Simulation summary

## ordered Ge0.125Si0.875 [Cm, #8], -0.8% isotropic strain within the (001) plane
GW (G0W0@r2SCAN) results
calculated band gap: 1.10 eV

## GaSiTe3 [P-31m, #162]
r2SCAN+rVV10 results
calculated band gap: 0.31 eV

## C10H15NO2S [P21, #4]
r2SCAN+rVV10 results
calculated band gap: 3.51 eV

## Ca2Ge0.5Si0.5O4 [Pnma, #62], random alloy
HSE06 results
calculated band gap: 5.62 eV

## Bi3Br2O4Rb [Amm2, #38]
r²SCAN results
calculated band gap: 2.76 eV

## CuInIrTi [F-43m, #216], -0.8% isotropic strain within the (111) plane
PBEsol results
calculated band gap: 0.00 eV

## Ag2PtZn2 [Cm, #8]
HSEsol results
calculated band gap: 0.00 eV

## Cl5OOsRb2 [I4mm, #107]
HSE06 results
calculated band gap: 1.68 eV

## K3MnO4 [I-42m, #121]
DD-RSH-CAM results
calculated band gap: 6.47 eV

## Ba4O6Rh [R-3c, #167]
HSE06 results
calculated band gap: 1.51 eV

## CuInTe2 [I-42d]
AM05 results
calculated band gap: 0.07 eV
measured: band gap 1.01 eV (chalcopyrite)

## Cd2TeS [R3m]
HSE06 results
calculated band gap: 0.88 eV

## Mg3CuAu4 [P4/mmm]
r²SCAN results
calculated band gap: 0.00 eV

## AgBi3As2Te2 [P-4m2]
HSE06 results
calculated band gap: 0.00 eV

## AsO6RbRu [P312, #149]
HSE06 results
calculated band gap: 1.75 eV

## GeMoSi2Ti4 [Imm2, #44], (001) biaxial strain, ε_∥ = +2.4%, ε_⊥ = 0
PBEsol results
calculated band gap: 0.00 eV